Calculated properties

Calculations on ZnTcZrLu (P4mm) with r²SCAN+rVV10 yield a unit cell volume of 75.28 Å³ and a number of formula units Z of 1.
With DFT-r2SCAN, we obtain for NbTiSr₂B₈ (Immm) a unit cell volume (Z = 2) of 265.9 Å³.
Calculations on AlB2-type HfB₂ with rev-vdW-DF2 yield a volume of the unit cell of 29.59 Å³, a number of atoms in the cell of 3 and a volume per atom of 9.864 Å³.
Calculations on W₂InCuO₈ (P2) with DFT-PBEsol yield a unit-cell volume of 138.7 Å³ and a number of atoms in the cell of 12.
Calculations on CuSrSb₂O₅ (P1̄) with DFT-r2SCAN yield a volume of the unit cell (18 atoms) of 308.5 Å³.
With DFT-r2SCAN, we obtain for ζ′-SnAu₅ a unit cell volume (hexagonal axes) of 331.4 Å³ and a number of atoms in the cell of 18.
With DFT-PBEsol, we obtain for CaMgLaAg (P4mm) a unit-cell volume (4 atoms) of 110.1 Å³ and a volume per atom of 27.53 Å³.
Calculations on Ru₂NaKO₈ (C2/m) with DFT-r2SCAN yield a volume of the conventional unit cell of 379.0 Å³ and a number of formula units Z of 2.